Simulation summary

r2SCAN meta-GGA gives AcRu2B2 in Fddd, No. 70 a magnetic moment of 0.00 μB per formula unit.
r2SCAN meta-GGA predicts that Na2S2O6 in P321, No. 150 has a magnetic moment per formula unit of 0.00 μB.
HSE06 hybrid DFT predicts that AuMnS2 in P2/c, No. 13 (remark: another spin order may be lower) has a total spin moment of 2.0 μB/formula unit.
r2SCAN0 predicts that Ba7PbAl16O32 in P3, No. 143 has a total magnetic moment per formula unit of 0.00 μB.